According to N12, In3Al3NP5 [P3m1] has a minimum optical phonon frequency ω_min at the Γ point (imaginary modes negative) of 40.19 cm^-1.
At the PET-MAD-S 1.6 (machine-learned potential) level, AgBiF4 [I4_1/amd] shows a minimum optical phonon frequency ω_min at the Γ point (imaginary modes negative) of 70.77 cm^-1.
According to r²SCAN, MgZn2In2O6 [R3m] (biaxially strained by -2% in the (11-20) plane) has a minimum optical phonon frequency ω_min at the Γ point (imaginary modes negative) of 55.35 cm^-1, a mean electronic dielectric constant ε_∞ of 4.069 and a mean long-wavelength refractive index of 2.017.
According to PBEsol, VRuIr2O8 [Immm] (remark: doubtful) has a minimum optical phonon frequency ω_min at the Γ point (imaginary modes negative) of 106.5 cm^-1.
At the WC level, cooperite (platinum(II) sulfide) (uniaxial strain ∥ [100]: -0.5%) shows a minimum optical phonon frequency ω_min at the Γ point (imaginary modes negative) of 105.3 cm^-1.
At the PBEsol level, K2NaTaO8 [I-42m] shows a minimum optical phonon frequency ω_min at the Γ point (imaginary modes negative) of 41.22 cm^-1, a mean electronic dielectric constant ε_∞ of 2.796, a mean long-wavelength refractive index of 1.672 and a refractive index difference n_e − n_o of 0.004.
According to r²SCAN, TaAl2 [P6222] (at 10 GPa) has a minimum optical phonon frequency ω_min at the Γ point (imaginary modes negative) of -78.18 cm^-1.
According to PET-OMat-S (machine-learned potential), MgCu2GeSe4 [I-42m] (-1.5% uniaxial strain along [001]) has a minimum optical phonon frequency ω_min at the Γ point (imaginary modes negative) of 57.00 cm^-1.
According to BLYP+D3(BJ)-ATM, Ba2PtH4 [I4/mmm] has a minimum optical phonon frequency ω_min at the Γ point (imaginary modes negative) of 63.57 cm^-1, a mean electronic dielectric constant ε_∞ of 6.339, a mean long-wavelength refractive index of 2.518 and a refractive index difference n_e − n_o of -0.228.
According to GFN1-xTB (tight binding), Ir7Cu [Fm-3m] has a minimum optical phonon frequency ω_min at the Γ point (imaginary modes negative) of 59.11 cm^-1.
According to r²SCAN, Cd2SnS2Se [P3m1] has a minimum optical phonon frequency ω_min at the Γ point (imaginary modes negative) of 57.30 cm^-1.
According to r²SCAN+D3(BJ), Hf3Se4Te2 [C2/m] (under biaxial strain of -4.5% in the (100) plane, other dimensions fixed) has a minimum optical phonon frequency ω_min at the Γ point (imaginary modes negative) of 59.00 cm^-1.
According to PET-OMat-S (machine-learned potential), chalcopyrite CuGaTe2 [I-42d] (+1% uniaxial strain along [100]) has a minimum optical phonon frequency ω_min at the Γ point (imaginary modes negative) of 53.48 cm^-1.
According to PBEsol, HfTiRu2 [Fm-3m] has a minimum optical phonon frequency ω_min at the Γ point (imaginary modes negative) of 180.1 cm^-1.
At the r²SCAN level, Ga5P3Sb2 [I-4m2] shows a minimum optical phonon frequency ω_min at the Γ point (imaginary modes negative) of 49.60 cm^-1, an isotropic average of the lattice thermal conductivity tensor at 300 K of 17.68 W/mK, an in-plane (⊥ c) lattice thermal conductivity at 300 K of 20.99 W/mK and an average κ_L at 300 K (isotopically pure) of 18.09 W/mK.
At the rVV10 level, C2N2O [Cmce] shows a minimum optical phonon frequency ω_min at the Γ point (imaginary modes negative) of -52.81 cm^-1.
According to PET-OMat-S (machine-learned potential), SrMn2As2 [P-3m1] (remark: not the ground state) has a minimum optical phonon frequency ω_min at the Γ point (imaginary modes negative) of 76.61 cm^-1.
At the r²SCAN level, SrAg5 [F-43m] (at 2 GPa) shows a minimum optical phonon frequency ω_min at the Γ point (imaginary modes negative) of 54.67 cm^-1.
At the PBEsol level, Pb2CdSn3Te6 [C2/m] shows a minimum optical phonon frequency ω_min at the Γ point (imaginary modes negative) of 20.77 cm^-1.
According to PBEsol, CoGa2 [P4/mmm] has a minimum optical phonon frequency ω_min at the Γ point (imaginary modes negative) of 123.0 cm^-1, a ρ_ab (phonon-limited, 300 K) of 7.655 uOhm cm, a phonon resistivity ρ_ph parallel to c at T = 300 K of 17.10 uOhm cm, a λ_e-ph of 0.346 and an electronic MFP λ_e (T = 300 K) of 11.79 nm.
According to PBEsol, Co4HfNbSi4 [Cmmm] has a minimum optical phonon frequency ω_min at the Γ point (imaginary modes negative) of 115.5 cm^-1.
At the GAM level, PtNiAl2 [Fm-3m] shows a minimum optical phonon frequency ω_min at the Γ point (imaginary modes negative) of 146.8 cm^-1.
According to PET-MAD-S 1.6 (machine-learned potential), CsKH2I4 [I422] has a minimum optical phonon frequency ω_min at the Γ point (imaginary modes negative) of 23.15 cm^-1.
According to r²SCAN+D3(BJ), Mg2AsPS6 [R3] has a minimum optical phonon frequency ω_min at the Γ point (imaginary modes negative) of 96.87 cm^-1.